Calculated properties

r2SCAN with the coupling to phonons run on Rh2Be in I4/mmm finished: Sommerfeld constant γ from r2SCAN = 11.22 mJ/(mol K²)
r2SCAN with the coupling to phonons run on ScCuCd in P-62m finished: Sommerfeld constant γ from r2SCAN = 7.75 mJ/(mol K²)
r2SCAN with the coupling to phonons run on Mg3GaN in Pm-3m finished: Sommerfeld constant γ from r2SCAN = 4.25 mJ/(mol K²)
r2SCAN with the coupling to phonons run on γ-TiH in P42/mmc finished: Sommerfeld constant γ from r2SCAN = 2.45 mJ/(mol K²)
r2SCAN with the coupling to phonons run on La2AcIn in P4/mmm finished: Sommerfeld constant γ from r2SCAN = 59.66 mJ/(mol K²)
r2SCAN with the coupling to phonons run on CuAu-type MgIn finished: Sommerfeld constant γ from r2SCAN = 2.55 mJ/(mol K²)
r2SCAN with the coupling to phonons run on YPdSi3 in I4mm finished: Sommerfeld constant γ from r2SCAN = 6.63 mJ/(mol K²)
r2SCAN with the coupling to phonons run on Li2TlIn in Fm-3m finished: Sommerfeld constant γ from r2SCAN = 5.20 mJ/(mol K²)